First-principles data

HSE06 + SOC gives Te₂W (P-6m2, no. 187) a Seebeck coefficient along a at zero doping and T = 600 K of -21 μV/K and a Seebeck coefficient along a at zero doping and T = 900 K of -48 μV/K.
r2SCAN meta-GGA predicts that V_B (q = 0) in B₇Ho₃Re (Cmcm, no. 63) (Wyckoff position 4c at (0, 0.46, 0.25), B-rich limit) has a formation energy before geometry optimization of 3.05 eV.
r2SCAN meta-GGA predicts that the (100) face of La₅O₁₇Ti₅ (Pnnm, no. 58) (terminated by O (out of 5 O) over 4 O (out of 5 O) and O) has a γ_surf of 1.23 J m-2.
r2SCAN meta-GGA predicts that CaGe(BO3)2 (C2/c) has a hole effective mass at 8° from the normal to the bc plane of 2.6 m0, a b-axis hole mass mh,b of 4.3 m0 and an effective hole mass along a direction tilted 8° from the c axis of 17 m0.
GGA-PBEsol predicts that L10 AuCu (P4/mmm) has a lowest q = 0 optical phonon frequency ν_opt (minus sign if imaginary) of 142.5 cm-1.
r²SCAN+rVV10 with HSE06 band edges predicts that Im-3m Ta(110) on R-3m CuFeO2(11-20) (remark: this method failed a lab check: a barrier's change between two metals on one substrate) has an Ec − EF at the interface of 0.690 eV and an EF − Ev at the interface of 1.03 eV.
r²SCAN + SOC predicts that AlCs₂H₆Rb (Fm-3m, no. 225) has a spin splitting of the valence band of 0.00 meV, a valence-band spin-splitting strength αv of 0.00 eV Å, an energy separation of the spin-split conduction bands of 0.00 meV and a conduction-band spin-splitting coefficient α of 0.00 eV Å.
GGA-PBEsol gives Na₆OTe₂ (P-3m1, no. 164) a bulk modulus of 26 GPa.
r²SCAN+rVV10 predicts that C11H17Cl3O4 (P21) has an average electron effective mass of 6.40 m0.
r²SCAN with the coupling to phonons gives AgB₃Mg₂ (P-3m1, no. 164) a γ (r2SCAN) of 4.11 mJ/(mol K²).
r2SCAN meta-GGA gives ilmenite-type MgSnO3 (R-3) a formation energy from the elements of -2.31 eV per atom.
r2SCAN meta-GGA gives LiO₆SbTe (P-31c, no. 163) (face: (0 0 1)) a {0001} Wulff area fraction of 64 %.
r²SCAN shifted to the HSE06 gap gives BaGe2 (P4332) an absorption coefficient at 589 nm from direct transitions of 65 per μm and a photovoltaic efficiency limit of a 0.5 μm film from direct optical transitions of 12.1 %.
r²SCAN+rVV10 predicts that AgSe₃ThTl (Cmcm, no. 63) (300 K) has a phonon thermal conductivity along the a axis of 0.79 W/(m K), a LTC along the b-axis of 0.27 W/(m K) and a κ_lat (c axis) of 0.64 W/(m K).
a fit to the RPA's screening (on r²SCAN's bands) predicts that Ge₂O₅Sr (Pbam, no. 55) has a screening wave vector of 1.45 Å⁻¹.
r²SCAN+U gives O₆TaVZr (P4₂nm, no. 102) an E_above_hull of 35 meV per atom, a theoretical density of 6.61 g cm⁻³ and a ΔEf with SOC of -3.217 eV per atom.
r2SCAN meta-GGA predicts that Li2SiO3 (Cmc21) (remark: signs depend on the cell's orientation) has an electronic part of the linear electro-optic coefficient r33 of 0.39 pm/V, an electronic part of the linear electro-optic coefficient r42 of -0.08 pm/V, an electronic part of the linear electro-optic coefficient r23 of -0.08 pm/V, an electronic part of the linear electro-optic coefficient r51 of 0.05 pm/V and an electronic part of the linear electro-optic coefficient r13 of 0.05 pm/V.
r²SCAN+rVV10 gives Br₃ClTc (Cc, no. 9) an occupation n_4d per Tc atom of 5.3, a normalized first moment of the occupied Tc 4d projected density of states about the VBM of -2.88 eV, an occupation n_4p per Br atom of 5.2, a normalized first moment of the occupied Br 4p projected density of states about the VBM of -2.38 eV, an occupation n_3p per Cl atom of 5.3 and a normalized first moment of the occupied Cl 3p projected density of states about the VBM of -2.31 eV.
r²SCAN+U predicts that Ca₄FeO₅ (C2/m, no. 12) has a one-dimensional r.m.s. amplitude of vibration of calcium atoms at 0 K of 0.044 angstrom, a one-dimensional r.m.s. amplitude of vibration of iron atoms at 0 K of 0.046 angstrom and a one-dimensional r.m.s. amplitude of vibration of oxygen atoms at 0 K of 0.058 angstrom.
GGA-PBEsol gives Pd2MgCu3 (P4/mmm) (on the lattice of Pd2AgCu3) a lowest q = 0 optical phonon frequency ν_opt (minus sign if imaginary) of 104.3 cm-1.
r²SCAN+rVV10 gives CaLaN (P4/nmm, no. 129) a net magnetic moment μ of 0.12 Bohr magnetons per atom.
HSE06 hybrid DFT predicts that RbKBa2Br6 (R3) has a theoretical smallest direct gap of 5.73 eV, a theoretical band gap including spin-orbit coupling of 5.57 eV and a theoretical minimum direct band gap with spin-orbit coupling of 5.57 eV.
r²SCAN with HSE06 band edges predicts that the AlN(000-1)–VSb₂ interface (remark: this method failed its lab check) has an Ec − EF at the interface of 2.93 eV and an EF − Ev at the interface of 2.68 eV.
r2SCAN meta-GGA predicts that Mg₂Sc₃Y (P4/mmm, no. 123) has a net magnetic moment μ of 0.00 Bohr magnetons per atom.
r2SCAN meta-GGA predicts that Ag₇CmTiV₇O₈F₃₂ (P1, no. 1) (remark: the magnetic order is undecided) has a magnetic polarization J of 0.13 T.
r²SCAN+rVV10 gives AcIO (P4/nmm, no. 129) an occupation n_5p per I atom of 5.2 and a normalized first moment of the occupied I 5p projected density of states about the VBM of -1.17 eV.
r2SCAN meta-GGA gives the (001) face of B₂Co₂Nd (I4/mmm, no. 139) (terminated by a half layer of Nd over B) a work function of 2.00 eV.
r2SCAN meta-GGA gives a random alloy of Sn0.119Ti0.881O2 (P42/mnm) a cell volume per atom of 10.6 Å^3/atom.
r²SCAN+rVV10 predicts that C2H8CaN8O6 (C2/c) has a ΔE(VB1–VB2) of 0.00 eV.
r2SCAN meta-GGA gives Ge₂LaNbO₆ (R3, no. 146) (remark: doubtful) a hole eff. mass (directional harmonic avg.) of 2.089 m0.
HSE06 + SOC gives o-PSi an intrinsic conductivity normalised by the relaxation time τ at 900 K of 0.00013 ×10¹⁸ per Ω m s.
r2SCAN meta-GGA predicts that ordered SrAg₃Ga₀.₅Al₀.₅ (C2/m, no. 12) has a mean net atomic charge of Sr from Bader analysis of 1.44 e, a mean net atomic charge of Ag from Bader analysis of -0.66 e, a mean net atomic charge of Ga from Bader analysis of -0.05 e and a mean net atomic charge of Al from Bader analysis of 1.12 e.